Simulation summary

compound & symmetry & theory & result \\
\hline
orthorhombic Na$_3$BeAlSi$_2$O$_8$ & P2$_1$2$_1$2, #18 & r²SCAN & unsigned quadrupole coupling constant (QCC) of Al 1.18 MHz; maximum aluminum nuclear quadrupole resonance (NQR) frequency 0.354 MHz; zz component of the Si electric-field-gradient tensor in its principal axis system 1.85 ×10²¹ V/m²; η of the EFG at Si 0.91 \\
monoclinic Mo$_2$Rh$_5$Pt$_5$ & C2/m, #12 & r²SCAN & ε$_1$ at 633 nm -22; imaginary part of the relative permittivity at 633 nm 51 \\